Stillinger-Weber (force field) run on Zn2Hg4TeSSe4 (Cm), 1 + 1 superlattice finished: isotropic shear modulus μ (Hill approximation) = 22.57 GPa, VRH-averaged elastic modulus E = 60.04 GPa, ω_max(Γ) of the simulation cell = 410.2 1/cm, Poisson's ratio (Voigt–Reuss–Hill average) = 0.330, isotropic aggregate VP = 3.487 km/s, vt (polycrystal) = 1.756 km/s
MACE-MPA-0 (machine-learned potential) run on trigonal CuRhF6 (P-31c, trigonal) finished: isotropic shear modulus μ (Hill approximation) = 23.50 GPa, VRH-averaged elastic modulus E = 57.59 GPa, C11 = 59.34 GPa, C12 = 13.17 GPa, C13 = 22.82 GPa, C33 = 86.77 GPa
HSE run on cubic Ba2FeSbO6 (Fm-3m, cubic) (remark: not the ground state) finished: isotropic shear modulus μ (Hill approximation) = 91.10 GPa, VRH-averaged elastic modulus E = 229.3 GPa, C11 = 243.7 GPa, C12 = 115.8 GPa, C44 = 115.5 GPa, maximum local spin moment = 4.201 μB
PET-OMat-S (machine-learned potential) run on monoclinic Cr2In4Se7S (Cm, monoclinic) finished: isotropic shear modulus μ (Hill approximation) = 15.32 GPa, VRH-averaged elastic modulus E = 41.43 GPa, ω_max(Γ) of the simulation cell = 243.4 1/cm, alloy formation enthalpy from the Imma parent compounds CrIn2Se4 and CrIn2S4 = 4.342 meV atom⁻¹, Poisson's ratio (Voigt–Reuss–Hill average) = 0.352, isotropic aggregate VP = 3.555 km/s